Calculated properties

| Compound | Symmetry | Method | Remark | Result |
|---|---|---|---|---|
| InGa₅Sb₆ | P3m1, trigonal | r2SCAN+D3(BJ) | - | conventional cell volume (12 atoms) 352.4 Å³ |
| MgHgS₂ | Pmn2₁, orthorhombic | PET-OMAD-S (machine-learned potential) | - | cell volume 190.4 Å³; number of formula units Z 2 |
| WSnS₂Se₂ | P6̄m2, hexagonal | rev-vdW-DF2 | - | conventional cell volume 128.5 Å³; number of formula units Z 1; volume per atom 21.42 Å³ |
| K₂NaLiS₂ | Ibam, orthorhombic | r2SCAN | - | unit cell volume (24 atoms) 568.6 Å³ |
| K₄NiBr₆ | R3̄c, rhombohedral | r2SCAN+U+rVV10 | - | unit cell volume (hexagonal axes) 2033 Å³; number of atoms in the cell 66 |
| Ba2P | R-3m | LDA | - | cell volume (hexagonal axes, Z = 3) 389.9 Å³ |
| gold | R3̄m, rhombohedral | LDA | - | unit cell volume (hexagonal axes, 9 atoms) 151.5 Å³ |
| Cs₂TaSBr₅ | I4mm, tetragonal | HSE06 | - | cell volume V 661.1 Å³; number of atoms in the cell 18; volume per atom 36.73 Å³ |
| HfSnSe₄ | Pc, monoclinic | MACE-MPA-0 (machine-learned potential) | doubtful: it relaxed to a cell whose proportions differ from the given one's by over 8% | unit cell volume (Z = 2) 292.4 Å³ |
| W2HfSnS8 | C2/m | PBEsol | - | volume of the conventional unit cell 499.9 Å³; number of atoms in the cell 24 |
| LuAuSi | P6₃mc, hexagonal | HSE06 | - | unit-cell volume 115.8 Å³; number of formula units Z 2 |
| AlVO4 | F-43m | PBEsol+U | - | volume of the unit cell (24 atoms) 516.6 Å³ |